Calculated properties

According to r2SCAN, CaPd2Ge2 [P4/nmm] has a mean Bader effective charge QB of Ca of 1.44 e, a mean Bader effective charge QB of Pd of -0.73 e and a mean Bader effective charge QB of Ge of 0.01 e.
According to r2SCAN, La2Mg7 [R-3m] has a mean Bader effective charge QB of La of 0.96 e and a mean Bader effective charge QB of Mg of -0.20 e.
At the r2SCAN level, Mg4MnRh5 [P4/mmm] shows a mean Bader effective charge QB of Mg of 1.58 e, a mean Bader effective charge QB of Mn of 0.81 e and a mean Bader effective charge QB of Rh of -1.43 e.
According to r²SCAN+U, Ca3LaTi4O12 [Pm] has a mean Bader effective charge QB of Ca of 1.61 e, a mean Bader effective charge QB of La of 2.13 e, a mean Bader effective charge QB of Ti of 2.30 e and a mean Bader effective charge QB of O of -1.35 e.
According to r2SCAN, Mg3Ga6Al [Immm] has a mean Bader effective charge QB of Mg of 1.53 e, a mean Bader effective charge QB of Ga of -0.87 e and a mean Bader effective charge QB of Al of 0.60 e.
According to r²SCAN+rVV10, TlH2SCl [Pmma] has a mean Bader effective charge QB of Tl of 0.73 e, a mean Bader effective charge QB of H of 0.06 e, a mean Bader effective charge QB of S of -0.12 e and a mean Bader effective charge QB of Cl of -0.72 e.
At the r2SCAN level, Cu8AuAl2 [C2/m] shows a mean Bader effective charge QB of Cu of -0.30 e, a mean Bader effective charge QB of Au of -0.61 e and a mean Bader effective charge QB of Al of 1.49 e.
According to r2SCAN, La4MgNi [F-43m] has a mean Bader effective charge QB of La of 0.60 e, a mean Bader effective charge QB of Mg of -0.60 e and a mean Bader effective charge QB of Ni of -1.67 e.